First-principles data

r²SCAN predicts that tetragonal Co4CaGe6 (space group I-42m) has a shortest Co–Ge bond length of 2.27 Å and a shortest Ca–Co bond length of 2.99 Å.
r2SCAN+rVV10 predicts that monoclinic HfAg2Ba2Se5 (space group C2/m) has a bulk-to-shear modulus ratio of 2.30, a speed of longitudinal sound waves of 3.70 km/s, a shear wave velocity of 1.94 km/s, a mean sound speed of 2.17 km/s, a Debye temperature θD of 217 K and a minimum lattice thermal conductivity κ_min of 0.48 W/(m·K).
r²SCAN gives monoclinic Ca4SrP8 (space group C2/m) (at 300 K) a κL,a of 4.3 W/(m·K), a LTC along the b-axis of 3.6 W/(m·K) and a κL along c of 5.1 W/(m·K).
r²SCAN predicts that YCoCuSi2 (space group I-4m2) has a perceptual lightness L* of 73, an a* (CIELAB colour) of 8, a color parameter b* of 2 and a chroma (C*ab) of 8.
v2-sregTM predicts that rhombohedral Ge2MnTe4 (space group R-3m) has a DOS within ~0.2 eV of EF of 0.413 states/eV per atom, a spin polarization P close to the Fermi level of 65.11 % and a largest on-site spin moment of 3.602 μ_B.
r2SCAN+rVV10 with HSE06 band edges predicts that Co on Ge's site in Ge8Se7S (space group P-1) (site 2i at 0.33 0.73 0.63, in the growth that favours it most) has a formation energy (charge +1, Fermi level at VBM) of 2.16 eV, a formation energy (charge 0, Fermi level at VBM) of 1.51 eV and a formation energy (charge -1, Fermi level at VBM) of 2.18 eV.
r²SCAN predicts that orthorhombic InAg2Ca3 (space group Cmmm) has an average Bader volume of Ca of 15.3 Å^3, an average Bader volume of Ag of 35.6 Å^3 and an average Bader volume of In of 39.6 Å^3.
r²SCAN gives orthorhombic Ni2CoTa (space group Amm2) a G of 110 GPa and a Young's modulus of 284 GPa.
LDA gives orthorhombic ScTeI (space group Pmmn) a hole conductivity effective mass (directional harmonic mean) of 0.303 m₀.
r²SCAN predicts that Zr2Bi (space group C2/m) has a theoretical VBM–CBM gap of 0.00 eV.
r²SCAN gives γ-CuTi-type AgTi an elastic constant C11 of 201 GPa, an elastic constant C12 of 52.1 GPa, an elastic constant C13 of 92.2 GPa, an elastic constant C33 of 156 GPa, an elastic constant C44 of 61.8 GPa and an elastic constant C66 of 24.7 GPa.
r²SCAN predicts that monoclinic MoNbTa4 (space group C2/m) has a Bader partial charge averaged over Ta sites of 0.13 e, a Bader partial charge averaged over Nb sites of 0.12 e and a Bader partial charge averaged over Mo sites of -0.65 e.
r2SCAN+rVV10 with HSE06 band edges predicts that a nitrogen dopant on a tellurium site in orthorhombic CdCu2SiTe2Se2 (space group Fmm2) has a (0/−1) thermodynamic transition level above the valence band edge of 0.04 eV and a (0/−1) thermodynamic transition level below the conduction band edge of 1.14 eV.
r2SCAN+rVV10 gives BaCdS2 (space group Pnma) a principal component of the electric field gradient at the barium site of 4.14 ×10²¹ V/m², an EFG asymmetry parameter η at the Ba site of 0.52, a Ba quadrupolar coupling magnitude of 23.6 MHz, a highest Ba NQR frequency of 12.3 MHz, a principal component of the electric field gradient at the cadmium site of 12.0 ×10²¹ V/m² and an EFG asymmetry parameter η at the Cd site of 0.48.
r²SCAN gives trigonal V2PtCaO8 (space group P-3m1) a principal component of the electric field gradient at the calcium site of -5.11 ×10²¹ V/m², an EFG asymmetry parameter η at the Ca site of 0.00, a Ca quadrupolar coupling magnitude of 5.04 MHz, a highest Ca NQR frequency of 1.08 MHz, a principal component of the electric field gradient at the vanadium site of 0.65 ×10²¹ V/m² and an EFG asymmetry parameter η at the V site of 0.00.
r²SCAN gives Ta2Nb4Au3C3 (space group C2/c) a principal component of the electric field gradient at the tantalum site of 6.53 ×10²¹ V/m², an EFG asymmetry parameter η at the Ta site of 0.09, a Ta quadrupolar coupling magnitude of 501 MHz and a highest Ta NQR frequency of 107 MHz.